DFT results

We ran DFT (PBE) on tetragonal TaGaSr₂O₆ (I4/m) and found that its cell volume V (20 atoms) is 253.4 Å³.
When orthorhombic AuAgPd₂Sc₂ (Amm2) is calculated with PET-MAD-S 1.6 (machine-learned potential), the volume of the unit cell is 211.1 Å³, the number of atoms in the cell is 12 and the volume per atom is 17.59 Å³.
When trigonal SrGe₂Te₃ (P3̄m1) is calculated with MS0, the cell volume V (Z = 1) is 180.4 Å³.
We ran r2SCAN meta-GGA on MgHg2Zn3Se6 (P3m1) and found that its unit cell volume (12 atoms) is 306.0 Å³.
When cubic ordered Si₀.₅Sn₀.₅ (Pm3̄m) is calculated with DFT (PBE), the unit cell volume is 42.55 Å³ and the number of atoms in the cell is 2.
We ran DFT-LDA on cubic LiCu (Pm3̄m) and found that its cell volume (Z = 1) is 22.59 Å³.
When monoclinic ordered W₀.₆Mo₀.₄S₂ (Cm) is calculated with r2SCAN+D3(BJ), the cell volume V (30 atoms) is 537.6 Å³.
We ran DFT (PBEsol) on CsCl-type AlFe and found that its cell volume V (Z = 1) is 23.30 Å³.
When tetragonal Zn₂AsI (I4̄2d) is calculated with r2SCAN+rVV10, the unit cell volume (Z = 4) is 428.2 Å³.
We ran optB88-vdW on CoNi2CuAl4 (Pmmm) and found that its unit-cell volume (8 atoms) is 97.59 Å³.
When orthorhombic VP (Cmcm) is calculated with DFT (PBEsol), the conventional cell volume (Z = 4) is 98.80 Å³.
We ran DFT (PBEsol) on orthorhombic Al₅Pt₂Ni₂Si₃ (Fmm2) and found that its cell volume (Z = 4) is 728.1 Å³ and its volume per atom is 15.17 Å³.
We ran DFT (PBEsol) on tetragonal BaNa₂NBr (P4/mmm) and found that its unit cell volume is 123.4 Å³ and its number of formula units Z is 1.
When orthorhombic Cu₃Co₆Nb₂Ta (Immm) is calculated with HSE06 hybrid DFT, the volume of the unit cell is 290.5 Å³ and the number of formula units Z is 2.
When tetragonal Al₃P₂Sb (I4̄m2) is calculated with DFT (PBE), the volume of the unit cell (Z = 2) is 287.5 Å³.
We ran PET-MAD-S 1.6+D3(BJ) (machine-learned potential) on rhombohedral LiAsBr₄ (R3̄m) and found that its conventional cell volume (hexagonal axes, Z = 3) is 430.7 Å³ and its volume per atom is 23.93 Å³.
When orthorhombic Cr₇AgN₁₆ (Amm2) is calculated with r2SCAN meta-GGA, the unit-cell volume is 423.8 Å³ and the number of atoms in the cell is 48.
We ran EAM (force field) on PdCu2Ag6 (Immm) and found that its unit-cell volume (18 atoms) is 284.7 Å³.
When Zn3As2 (P42/nmc) is calculated with r2SCAN+rVV10, the cell volume V is 798.4 Å³ and the number of formula units Z is 8.
We ran DFT (PBEsol) on trigonal Al₅In₃Sb₈ (P3m1) and found that its unit cell volume is 499.5 Å³, its number of formula units Z is 1 and its volume per atom is 31.22 Å³.
We ran r2SCAN meta-GGA on tetragonal Ga₃Ca₅ (I4/mcm) and found that its unit-cell volume (32 atoms) is 929.6 Å³ and its volume per atom is 29.05 Å³.
We ran MACE-MPA-0 (machine-learned potential) on monoclinic WMo₂Ti₃B₆ (C2) and found that its cell volume is 250.7 Å³ and its number of atoms in the cell is 24.
We ran rev-vdW-DF2 on trigonal SnHfS₂Te₂ (P3̄m1) and found that its volume of the unit cell is 156.4 Å³, its number of formula units Z is 1 and its volume per atom is 26.06 Å³.
When tetragonal Rh₂SrB₂N (I4/mmm) is calculated with DFT-LDA, the volume of the conventional unit cell (Z = 2) is 145.3 Å³ and the volume per atom is 12.11 Å³.
We ran SevenNet-0 (machine-learned potential) on monoclinic Sn₃Si₂ (Cm) and found that its unit cell volume is 584.1 Å³ and its number of formula units Z is 4.
We ran r2SCAN meta-GGA on monoclinic InPS (P2₁/m) and found that its unit cell volume is 124.1 Å³ and its number of atoms in the cell is 6.
When orthorhombic NiFeB (Ima2) is calculated with PET-OMat-S (machine-learned potential), the unit cell volume (12 atoms) is 107.0 Å³.
We ran SevenNet-l3i5 (machine-learned potential) on orthorhombic PtNiCoSi₆ (Imm2) and found that its volume of the conventional unit cell (Z = 2) is 252.0 Å³ and its volume per atom is 14.00 Å³.
We ran HSE06 hybrid DFT on HfP2 (P6/mmm) and found that its unit cell volume (Z = 1) is 47.88 Å³.
We ran DFT (PBE) on rhombohedral HfTi₃CP₃ (R3m) and found that its cell volume V (hexagonal axes, Z = 3) is 353.4 Å³ and its volume per atom is 14.73 Å³.
We ran DFT (PBEsol) on monoclinic SrLi₂Br₄ (C2/m) and found that its cell volume (Z = 2) is 419.6 Å³.
When Ta6Mo5Co (Immm) is calculated with HSE12, the conventional cell volume is 386.7 Å³ and the number of atoms in the cell is 24.